Computed values

At the DFT-r2SCAN level, a substitutionally disordered alloy of SrZrxHf1−xO3 (x = 0.375) in Pnma shows an E_f of -3.6 eV/atom.

At the DFT-r2SCAN level, Zr7Pd3 in P4/mmm shows a compression modulus of 123 GPa.

According to r²SCAN+rVV10, KTl2TaS4 in Pmn21 has an electric field gradient V_zz at K of 0.92 ×10²¹ V/m², an EFG asymmetry parameter η at the K site of 0.54, an absolute value of the nuclear quadrupole coupling constant of potassium of 1.35 MHz, a highest ν_NQR(K) of 0.706 MHz, an electric field gradient V_zz at Tl of -13.6 ×10²¹ V/m² and an EFG asymmetry parameter η at the Tl site of 0.44.

According to DFT-r2SCAN, Zr5Sb3Se in P63/mcm has an elastic shear modulus of 51 GPa and a modulus of elasticity of 133 GPa.

At the r²SCAN + SOC level, electrons in MgMoO4 in C2/c shows a Seebeck coefficient S at T = 900 K and doping concentration 1e+18 cm⁻³ of -756 μV K⁻¹, a Seebeck coefficient S at T = 900 K and doping concentration 1e+19 cm⁻³ of -558 μV K⁻¹, a Seebeck coefficient S at T = 900 K and doping concentration 1e+20 cm⁻³ of -360 μV K⁻¹ and a Seebeck coefficient S at T = 900 K and doping concentration 1e+21 cm⁻³ of -170 μV K⁻¹.

At the DFT-r2SCAN level, Fe2Pd8Bi in C2/m shows a DOS at E_F with SOC of 0.54 per eV per atom.

According to DFT-HSE06, SbBS in R-3m has a calculated band gap of 0.0 eV.

According to DFT-r2SCAN, MgScTa2N4 in P2/m has a width of the photon-energy range with hyperbolic dispersion of 1.08 eV and a ⟨ε_2^inter⟩ (800–2500 nm) of 8.2.

According to a fit to the RPA's screening (on r²SCAN's bands), Zn2AlAsSe2 in Cmc21 has an inverse screening length of 1.21 Å⁻¹.

At the DFT-PBEsol level, Mg2Y3In in P-3m1 shows a c33 of 121.6 GPa, a c44 of 26.26 GPa, a Poisson's ratio from the Hill-averaged bulk and shear moduli of 0.258, a v_L (polycrystal) of 4.489 km/s, a S-wave velocity of the polycrystalline material of 2.563 km/s and a Debye temperature from elastic constants of 286.7 K.

At the DFT-r2SCAN level, Ca5MgCu in P4/mmm shows a D(E_F) of 0.96 per eV per atom.

According to DD-RSH-CAM with spin-orbit coupling, Li2MgSe2 in P-3m1 has a calculated band gap of 4.4 eV.